Q: What does DFT-HSE06 give for Mg(Sn) in ordered Ru2ZnSn0.5Ge0.5 (space group P4/mmm) (1 in 4)?
A: The substitution energy is 1.31 eV.

Task: estimate the r2SCAN+D3(BJ) result for Bi(Se) (site 1 of 4) in S6 Se4 Sn3 Ti2 (space group P3m1) (1 in 12) (remark: doubtful: a label or description may not fit the structure that was computed).
Answer: substitution energy 1.69 eV

Q: What does DFT-HSE06 give for Fe substituting for Ru (site 2 of 2) in Mg3RuO6 (space group R-3) (1 in 4) (remark: doubtful: it includes the strain energy of another functional's geometry)?
A: The substitution energy is 0.11 eV.

Task: estimate the DFT-r2SCAN result for Re substituting for Mn in V3CrMn (space group C2/c) (1 in 6).
Answer: substitution energy -0.59 eV

Task: estimate the DFT (LDA) result for Cu(Zn) (next to 4 S) in ordered Mg0.5Zn0.5S0.75Se0.25 (space group R3m) (1 in 8) (remark: doubtful: it includes the strain energy of another functional's geometry).
Answer: substitution energy 1.83 eV

Q: What does r2SCAN+rVV10 give for P(Mg) in antifluorite Mg2Ge (1 in 16) (remark: doubtful)?
A: The substitution energy is 2.36 eV.

Task: estimate the DFT-HSE06 result for La(Y) (next to 8 Mg and 6 Y) in Mg5 Sr1 Y4 (space group P4/mmm) (1 in 16).
Answer: substitution energy 0.01 eV

Q: What does vdW-DF2 give for Al(Ge) (site 1 of 8) in Ge8 Mo1 Nb2 Ta1 (space group Pm) (1 in 16)?
A: The substitution energy is 0.13 eV.